crystal, space group, theory, result
magnesiotaaffeite-2N'2S (Mg3BeAl8O16), -, DFT (r2SCAN), max. EO coefficient r_ij 0.11 pm/V; largest n³r divided by the dielectric constant along the field 0.07 pm/V
GaAlN2, P3m1, DFT (r2SCAN), max. EO coefficient r_ij 1.37 pm/V; largest EO figure of merit n³r 14.7 pm/V; largest n³r divided by the dielectric constant along the field 1.52 pm/V
VRuAs, F-43m, DFT (r2SCAN), max. EO coefficient r_ij 1.27 pm/V; largest EO figure of merit n³r 163 pm/V; largest n³r divided by the dielectric constant along the field 3.63 pm/V; refractive index n 5.044
tetragonal Hf2 Ni4 Sb4 Zr1, "I-42m, #121", DFT (r2SCAN), max. EO coefficient r_ij 1.27 pm/V; largest EO figure of merit n³r 93.6 pm/V; largest n³r divided by the dielectric constant along the field 4.40 pm/V
monoclinic Ba1 Ga2 Mg2 N4, "Cm, #8", DFT (r2SCAN), max. EO coefficient r_ij 3.77 pm/V; largest EO figure of merit n³r 51.8 pm/V; largest n³r divided by the dielectric constant along the field 3.18 pm/V
α-vanadium pentoxide, -, r2SCAN+rVV10, max. EO coefficient r_ij 0.00 pm/V; largest EO figure of merit n³r 0.00 pm/V; largest n³r divided by the dielectric constant along the field 0.00 pm/V
trigonal Na2TiF6 (sodium hexafluorotitanate), "P321, #150", DFT (r2SCAN), max. EO coefficient r_ij 0.27 pm/V; largest EO figure of merit n³r 0.80 pm/V; largest n³r divided by the dielectric constant along the field 0.14 pm/V
triclinic Bi2MgTiO6 (bismuth magnesium titanate), "P1, #1", DFT (r2SCAN), max. EO coefficient r_ij 22.1 pm/V; largest EO figure of merit n³r 257 pm/V; largest n³r divided by the dielectric constant along the field 8.46 pm/V
rhombohedral Nd(HCO2)3 (neodymium formate), "R3m, #160", DFT (r2SCAN), max. EO coefficient r_ij 3.60 pm/V; largest EO figure of merit n³r 18.1 pm/V; largest n³r divided by the dielectric constant along the field 2.49 pm/V
monoclinic SeS (selenium monosulfide), "C2, #5", r2SCAN and r2SCAN+rVV10, max. EO coefficient r_ij 3.87 pm/V; largest EO figure of merit n³r 58.7 pm/V; largest n³r divided by the dielectric constant along the field 9.65 pm/V
ThRhSb, F-43m, r2SCAN and r2SCAN+rVV10, max. EO coefficient r_ij 0.96 pm/V; largest EO figure of merit n³r 73.0 pm/V; largest n³r divided by the dielectric constant along the field 2.89 pm/V; refractive index n 4.24
rhombohedral Mg4 Se1 Te3, "R3m, #160", r2SCAN and r2SCAN+rVV10, max. EO coefficient r_ij 1.15 pm/V; largest EO figure of merit n³r 12.2 pm/V; largest n³r divided by the dielectric constant along the field 1.69 pm/V